First-principles data

crystal  symmetry  case  method  result
La4AsPTe2  P2/m, No. 10  -  r2SCAN+rVV10  elastic constant C11 115 GPa; elastic constant C12 34.8 GPa; elastic constant C13 51.5 GPa; elastic constant C22 115 GPa; elastic constant C23 51.6 GPa; elastic constant C33 99.1 GPa
AgSiF5  C2/c, No. 15  at 300 K  r2SCAN  frequency at 50% cumulative lattice thermal conductivity for 100 nm grains 258 cm^-1; frequency at 90% cumulative lattice thermal conductivity for 100 nm grains 542 cm^-1